Computed values

r2SCAN run on tetragonal Li₂RbAsS₄ (space group I-42m) finished: effective mass of holes in the a–b plane = 2.5 m0, hole effective mass along the c axis = 2.9 m0